Calculated properties

formula; space group; functional; remark; result
interface of AlAs0.875Sb0.125 with Ge, strained to GaAs (110); -; HSE06+SOC; this method failed a lab check: barrier for electrons; conduction band offset of the second layer with respect to the first layer 0.064 eV
Na2SrOsO6; P2_1/c, monoclinic; r²SCAN; -; "computed smallest valence-to-conduction band separation at the same k-point 1.45 eV; computed band gap in the presence of spin-orbit coupling 1.18 eV"
WPtAgAl; F-43m, cubic; HSE06; without LO-TO splitting; ω_max(Γ) 249 cm⁻¹
Fm-3m Pd(111) on P21/m V2O5(001); -; r²SCAN+rVV10; this method failed a lab check: work of separation; ideal work of separation (W_sep) 0.86 J/m2